{"formula": "K2InGaSn4", "sg": "Cc", "xc": "r2SCAN+rVV10", "formation energy with respect to competing phases [meV/atom]": -12}
{"formula": "cubic BeO2", "sg": "Pa-3", "xc": "r2SCAN", "lowest zone-center optical phonon frequency (negative if imaginary) [1/cm]": 353.1, "⟨ε∞⟩": 3.520, "n∞ (orientational average)": 1.876, "double refraction (ne − no)": 0.000}
{"formula": "amorphous Si-Zr-O-N (cation ratio Si:Zr = 75:25, N/(N+O) = 0.14)", "xc": "r2SCAN+rVV10", "remark": "a learned potential made the glass; this method failed its lab check; its conductivities tend to be low", "harmonic (Allen-Feldman) thermal conductivity at 100 K [W m⁻¹ K⁻¹]": 0.410, "harmonic (Allen-Feldman) thermal conductivity at 150 K [W m⁻¹ K⁻¹]": 0.571, "harmonic (Allen-Feldman) thermal conductivity at 200 K [W m⁻¹ K⁻¹]": 0.685, "harmonic (Allen-Feldman) thermal conductivity at 250 K [W m⁻¹ K⁻¹]": 0.768, "harmonic (Allen-Feldman) thermal conductivity at 400 K [W m⁻¹ K⁻¹]": 0.918, "harmonic (Allen-Feldman) thermal conductivity at 500 K [W m⁻¹ K⁻¹]": 0.973}
{"formula": "NiMn2O4", "sg": "Fdd2", "xc": "r2SCAN+U", "conduction-band density-of-states effective mass [m₀]": 2.5, "conduction band effective density of states Nc at room temperature [cm^-3]": 9.8e+19, "gap to the next-higher conduction band in the same spin channel [eV]": 0.02, "mh [m₀]": 3.0, "hole DOS mass mdh [m₀]": 8.5, "VB effective density of states at room temperature [cm^-3]": 6.2e+20}
{"formula": "rhombohedral F9FrRa2Zn2", "sg": "R3m", "xc": "r2SCAN", "average electron effective mass [m₀]": 0.43}
{"formula": "monoclinic CaO8TcV2", "sg": "C2/m", "case": "start: r²SCAN", "xc": "spin-polarised G₀W₀@r2SCAN (with r2SCAN+U's spin-orbit coupling added)", "r2SCAN+G0W0 band gap with SOC [eV]": 2.69, "exchange splitting of the conduction band edge from G0W0 on top of r2SCAN including spin-orbit coupling [eV]": 0.00, "onset of unoccupied d states measured from the conduction band bottom (G0W0+SOC, r2SCAN starting point) [eV]": 0.00}
{"formula": "TiNbAs", "sg": "Pnma", "xc": "r2SCAN", "calculated energy gap [eV]": 0.00}
{"formula": "PrVO4", "sg": "I41/amd", "case": "at 600 K", "xc": "r2SCAN", "intragrain lattice thermal conductivity along a for a grain size of 100 nm [W m⁻¹ K⁻¹]": 3.3, "intragranular κ_lat along the b axis (grain size 100 nm) [W m⁻¹ K⁻¹]": 3.3, "intragrain lattice thermal conductivity along c for a grain size of 100 nm [W m⁻¹ K⁻¹]": 4.3}
{"formula": "KTlPdBr6", "sg": "C2", "xc": "r2SCAN+rVV10", "shortest Pd–Br bond length [Å]": 2.43, "shortest Tl–Br bond length [Å]": 2.63, "shortest K–Br bond length [Å]": 3.19}
{"formula": "monoclinic Ag3RbS2", "sg": "C2/m", "case": "vanadium replacing Ag, site 4i at 0.4 0 0.35, in the growth that favours it most", "xc": "r2SCAN with HSE06 band edges", "remark": "further charges may be stable", "E_form (EF at midgap) [eV]": 1.68}
{"formula": "monoclinic CrCu2Se4Tl2", "sg": "C2/m", "xc": "r2SCAN", "magnitude of ms(Cr) with SOC [μB]": 2.99, "total spin moment (SOC included) [μB per formula unit]": 2.81}
{"formula": "SiAsS", "sg": "C2/m", "xc": "r2SCAN+rVV10", "calculated density [g/cm³]": 3.30, "formation energy with respect to competing phases [meV/atom]": 49, "cohesive energy Ec [eV/atom]": 4.03}
{"formula": "rhombohedral GaHgSbTe", "sg": "R3m", "xc": "r2SCAN", "remark": "without scattering by electrons", "κL along a at room temperature (BTE, r2SCAN) [W m⁻¹ K⁻¹]": 2.39, "lattice thermal conductivity along the b axis at room temperature (BTE, r2SCAN) [W m⁻¹ K⁻¹]": 2.39, "c-axis phonon thermal conductivity κph at room temperature (Boltzmann transport equation, r²SCAN meta-GGA) [W m⁻¹ K⁻¹]": 1.44, "r2SCAN-BTE orientationally averaged lattice thermal conductivity at room temperature in the isotopically pure limit [W m⁻¹ K⁻¹]": 2.09, "r2SCAN Boltzmann-transport lattice thermal conductivity κl along the best-conducting direction at room temperature [W m⁻¹ K⁻¹]": 2.39}
{"formula": "2H-S2W", "sg": "P6_3/mmc", "case": "pair made of O replacing S and a W-site vacancy", "xc": "HSE06", "remark": "O_S–v_W(-3) may not be converged", "net spin moment at charge -3 [μB]": 1}
{"formula": "rhombohedral I3Sc", "sg": "R-3", "case": "Li interstitial", "xc": "DD-RSH-CAM", "remark": "further charges may be stable", "E(1+/0) - E_VBM [eV]": 3.22, "E_CBM - E(1+/0) [eV]": 0.76}
{"formula": "monoclinic PuTe3Tl2", "sg": "C2/m", "xc": "r2SCAN+rVV10", "Tl 6s PDOS per atom integrated over occupied states": 1.9, "EF-referenced center of mass of the occupied Tl 6s partial DOS [eV]": -4.55, "Tl 6p PDOS per atom integrated over occupied states": 1.1, "Pu 6d PDOS per atom integrated over occupied states": 2.3, "Pu 5f PDOS per atom integrated over occupied states": 5.2, "EF-referenced center of mass of the occupied Pu 5f partial DOS [eV]": -1.33}
{"formula": "orthorhombic GaMg2N4Ta", "sg": "Pmn2_1", "case": "at 300 K", "xc": "r2SCAN", "ω at 50% κph accumulation [1/cm]": 69, "ω at 90% κph accumulation [1/cm]": 141}
{"formula": "InP (110) [F-43m] covered by BaMg2P2 (10-11) [P-3m1]", "xc": "r2SCAN+rVV10 with HSE06 band edges", "valence band offset Ev(BaMg2P2) − Ev(InP) [eV]": 0.0830, "conduction band offset Ec(BaMg2P2) − Ec(InP) [eV]": 0.458}
{"formula": "tetragonal Cr2FeNZn", "sg": "P4/mmm", "xc": "r2SCAN", "reflectance (λ = 450 nm) [%]": 45, "reflectance (λ = 550 nm) [%]": 47, "reflectance (λ = 633 nm) [%]": 52, "reflectance (λ = 650 nm) [%]": 54}
{"formula": "Cd2HgZnTe4", "sg": "P3m1", "xc": "TASK", "directionally averaged hole effective mass (harmonic mean) [m₀]": 0.238}
{"formula": "rhombohedral Al2As4Ga3Sb", "sg": "R3m", "xc": "PBEsol", "atomic volume [A^3/atom]": 23.9}
{"formula": "zircon-type YAsO4", "sg": "I41/amd", "case": "interstitial O", "xc": "r2SCAN with HSE06 band edges", "zero-phonon line energy E_ZPL for capture of a hole by the defect with charge -1 [eV]": 3.14, "E_rel (h⁺ capture at q = -1) [eV]": 2.08, "emission maximum assuming radiative hole capture by a center of charge -1 [eV]": 1.05, "emission bandwidth at room temperature for hole capture by a center of charge -1 [eV]": 0.82}
{"formula": "tetragonal AgGa2Ir2MnTi2", "sg": "P-4m2", "xc": "r2SCAN", "Ti 3d PDOS per atom integrated over occupied states": 2.9, "EF-referenced center of mass of the occupied Ti 3d partial DOS [eV]": -2.31, "Mn 3d PDOS per atom integrated over occupied states": 5.7, "EF-referenced center of mass of the occupied Mn 3d partial DOS [eV]": -2.81, "Ir 5d PDOS per atom integrated over occupied states": 8.0, "EF-referenced center of mass of the occupied Ir 5d partial DOS [eV]": -3.20}
{"formula": "triclinic Mg8O16V5", "sg": "P1", "xc": "r2SCAN+U", "total magnetic moment per atom [μB/atom]": 0.00}